At the DFT-HSE06 level, the Al<sub>2</sub>SiTe (110) surface [I-42d, tetragonal] (d<sub>slab</sub> = 6.3 Å) shows a surface electron affinity χ of 4.89 eV.

At the optPBE-vdW level, the Cu<sub>2</sub>InAlTe<sub>4</sub> (100) surface [I-42m, tetragonal] (d<sub>slab</sub> = 9.1 Å) shows a surface electron affinity χ of 4.08 eV.

At the r2SCAN+U level, the Er<sub>2</sub>Mn<sub>2</sub>O<sub>7</sub> pyrochlore (211) surface (terminated by half a layer of ErMn over 2 O, from the bulk band edges) (remark: 4f levels left out) shows a surface electron affinity χ of 4.44 eV.

According to DFT-PBEsol, the (11-20) surface of PbSnTe2 [R3m] (4.4 Å film) has a surface electron affinity χ of 4.02 eV.

According to DFT-r2SCAN, the Sr<sub>3</sub>Hf<sub>2</sub>O<sub>7</sub> (010) surface [Ccce, orthorhombic] (terminated by O over Sr, from the bulk band edges) has a surface electron affinity χ of -0.48 eV.

According to DFT-HSE06, the Ge<sub>4</sub>Se<sub>3</sub>S (100) surface [Pmn2<sub>1</sub>, orthorhombic] (terminated by Ge<sub>2</sub>Se<sub>2</sub> over Ge<sub>2</sub>SeS, from the bulk band edges) has a surface electron affinity χ of 3.58 eV.

According to DFT-HSE06, the (11-20) surface of La3ZnAlS7 [P63] (ending in La over S, from the bulk band edges) has a surface electron affinity χ of 1.52 eV.

According to HISS, a 2D sheet of Zr<sub>2</sub>Sn<sub>3</sub>S<sub>5</sub>Se<sub>5</sub> [Cm, monoclinic] (2 ML) has a surface electron affinity χ of 5.87 eV.